We ran r2SCAN meta-GGA on Zr5TiCo6 (space group C2/m) and found that its elastic constant C44 is 81.2 GPa, its elastic constant C55 is 32.2 GPa, its elastic constant C66 is 86.2 GPa, its elastic constant C15 is 20.0 GPa, its elastic constant C25 is 4.1 GPa and its elastic constant C35 is -20.7 GPa. When CaPtSi3 (space group I4mm) is calculated with r2SCAN meta-GGA, the elastic constant C11 is 160 GPa, the elastic constant C12 is 72.5 GPa, the elastic constant C13 is 89.2 GPa, the elastic constant C33 is 197 GPa, the elastic constant C44 is 59.3 GPa and the elastic constant C66 is 40.3 GPa. We ran r2SCAN meta-GGA on CaPtPb (space group Pnma) and found that its elastic constant C44 is 31.0 GPa, its elastic constant C55 is 13.9 GPa and its elastic constant C66 is 22.2 GPa. When double perovskite Sr2CuTeO6 is calculated with r2SCAN meta-GGA, the elastic constant C16 is 7.6 GPa. When FeNi4Rh (space group Amm2) is calculated with r2SCAN meta-GGA, the elastic constant C44 is 78.7 GPa, the elastic constant C55 is 76.7 GPa and the elastic constant C66 is 68.7 GPa. When MgPdBi (space group F-43m) is calculated with r2SCAN meta-GGA, the elastic constant C11 is 112 GPa, the elastic constant C12 is 62.0 GPa and the elastic constant C44 is 29.1 GPa. We ran r2SCAN+rVV10 on C28H22CuN8O6 (space group P-1) and found that its elastic constant C24 is -1.8 GPa, its elastic constant C25 is -2.7 GPa, its elastic constant C26 is 4.2 GPa, its elastic constant C34 is 6.0 GPa, its elastic constant C35 is -16.6 GPa and its elastic constant C36 is 2.7 GPa. We ran r2SCAN meta-GGA on Y3Co7Cu2 (space group R-3m) and found that its elastic constant C11 is 199 GPa, its elastic constant C12 is 120 GPa, its elastic constant C13 is 67.7 GPa, its elastic constant C33 is 190 GPa, its elastic constant C44 is 11.7 GPa and its elastic constant C14 is -7.3 GPa. We ran r2SCAN+rVV10 on BaSr3Sb2O (space group I4mm) and found that its elastic constant C11 is 88.1 GPa, its elastic constant C12 is 25.1 GPa, its elastic constant C13 is 23.1 GPa, its elastic constant C33 is 64.2 GPa, its elastic constant C44 is 23.2 GPa and its elastic constant C66 is 38.7 GPa. When Y2Co2IrB6 (space group Cmmm) is calculated with r2SCAN meta-GGA, the elastic constant C11 is 434 GPa, the elastic constant C12 is 148 GPa, the elastic constant C13 is 110 GPa, the elastic constant C22 is 405 GPa, the elastic constant C23 is 116 GPa and the elastic constant C33 is 377 GPa. We ran r2SCAN+rVV10 on La6SbP2S3 (space group C2/m) and found that its elastic constant C11 is 169 GPa, its elastic constant C12 is 27.5 GPa, its elastic constant C13 is 30.6 GPa, its elastic constant C22 is 134 GPa, its elastic constant C23 is 71.6 GPa and its elastic constant C33 is 127 GPa. We ran r2SCAN meta-GGA on Ag2MgCr2O8 (space group Amm2) and found that its elastic constant C11 is 115 GPa, its elastic constant C12 is 45.2 GPa, its elastic constant C13 is 59.8 GPa, its elastic constant C22 is 85.5 GPa, its elastic constant C23 is 41.8 GPa and its elastic constant C33 is 95.8 GPa.